First-principles data

HfTi4Al [Cmmm] was studied in DFT (r2SCAN), where its modulus of hydrostatic compression equals 101 GPa. Within DFT (PBEsol), LaY2LuO6 [P3m1] is found to have a hole effective mass (harmonic mean over directions) of 1.242 m₀, a Voigt–Reuss–Hill shear modulus of 41.20 GPa, a Young's modulus (Voigt–Reuss–Hill average) of 112.9 GPa, a single-crystal elastic constant C11 of 235.3 GPa and a single-crystal elastic constant C12 of 152.9 GPa. ZrPt5Si [P4/mmm] was studied in DFT (r2SCAN), where its imaginary part of the interband dielectric function at 0.5 eV equals 8.1, its imaginary part of the interband dielectric function at 0.75 eV equals 12, its imaginary part of the interband dielectric function at 1 eV equals 15, its imaginary part of the interband dielectric function at 1.25 eV equals 19, its imaginary part of the interband dielectric function at 1.5 eV equals 25 and its imaginary part of the interband dielectric function at 2 eV equals 35. Within r²SCAN+U, BiFeO4 [I41md] is found to have an EFG tensor eigenvalue Vzz for Bi of -13.1 ×10²¹ V/m², a bismuth electric field gradient (EFG) asymmetry parameter of 0.10, an abs(CQ) for Bi of 134 MHz, a highest ν_NQR(Bi) of 22.3 MHz, an EFG tensor eigenvalue Vzz for Fe of 2.48 ×10²¹ V/m² and an iron electric field gradient (EFG) asymmetry parameter of 0.57. Within r²SCAN+rVV10 with HSE06 band edges, a Bi vacancy in Bi2Ge2Se5 [P-3m1] (in the growth that favours it most) (remark: By its imaginary polar vibration the perfect crystal would distort at 0 K, and these numbers are for the undistorted form) is found to have a midgap formation energy of -0.06 eV. P63/mmc Ti3Al(10-10) on I41md NbP(001) was studied in r²SCAN+rVV10, where its shortest film–substrate distance equals 2.51 angstrom. Within DFT (r2SCAN), Sr3Ni4P4 [Immm] is found to have a bulk elastic modulus of 95 GPa. Within r²SCAN+U, HfV2F8 [C2/m] (at 600 K) is found to have a heat-carrier mean free path (median) of 11 nm, a median speed of heat-carrying phonons of 2.5 km s⁻¹ and a median relaxation time of heat-carrying phonons of 3.6 ps.